Simulation summary

We ran r2SCAN on NdCo2Al8 (space group Pbam) and found that its shortest Co–Al bond length is 2.31 Å and its shortest Nd–Al bond length is 3.13 Å.